Calculated properties

Within HSEsol, hexagonal SrIrZn (P-6m2) is found to have a unit cell volume (3 atoms) of 67.02 Å³ and a volume per atom of 22.34 Å³. orthorhombic Ba2Lu2S5 (Cmcm) was studied in r2SCAN+rVV10, where its volume of the unit cell (Z = 4) equals 947.9 Å³. Within r2SCAN+rVV10, monoclinic Bi2CrS4 (P2_1/m) is found to have a cell volume V of 1592 Å³ and a number of formula units Z of 10. δ-WN was studied in SCAN, where its cell volume (2 atoms) equals 20.10 Å³.